Computed values

monoclinic Zn4V2O9 [P2_1], N_O, 2a position (0.01, 0.18, 0.08), optimal growth conditions for forming this defect; r²SCAN with HSE06 band edges; formation energy with Fermi level in mid gap: 2.67 eV
zinc-blende BeS [F-43m], Be vacancy, in the growth that favours it most; r²SCAN with HSE06 band edges; formation energy with Fermi level in mid gap: 1.42 eV
orthorhombic AgTaS3 [Cmcm], V_Ta, under the most favorable growth conditions for the defect; r²SCAN with HSE06 band edges (remark: further charges may be stable); formation energy with Fermi level in mid gap: 2.65 eV
BiScO4 [Cmmm], Zr on Sc's site, in equilibrium with the phases into which the crystal would decompose; r²SCAN with HSE06 band edges (remark: further charges may be stable); formation energy with Fermi level in mid gap: -0.63 eV
cubic In3GaP4 [P-43m], Ga_In, under the most favorable growth conditions for the defect; r²SCAN with HSE06 band edges; formation energy with Fermi level in mid gap: 0.10 eV
cubic cesium potassium antimonide (CsK2Sb) [Fm-3m], Ba_Cs, under the most favorable growth conditions for the defect; r²SCAN+rVV10 with HSE06 band edges (remark: further charges may be stable); formation energy with Fermi level in mid gap: 0.78 eV
pyrite-type SiN2, C_N, at the chemical potentials of the host's decomposition phases; r²SCAN with HSE06 band edges; formation energy with Fermi level in mid gap: 1.09 eV
rhombohedral ScInS2 [R-3m], N_S, under the most favorable growth conditions for the defect; r²SCAN with HSE06 band edges; formation energy with Fermi level in mid gap: 0.58 eV